a photovoltaic cell's simulation (drift-diffusion, with HSE06's gap and AMSET on r²SCAN's bands) run on HgCd4Te5 [R3m] finished: cell efficiency under the laser at 520 nm = 17.5 %, fill factor under the laser at 520 nm = 75 %, short-circuit current per watt under the laser at 520 nm = 413 mA/W, open-circuit voltage under the laser at 520 nm = 0.56 V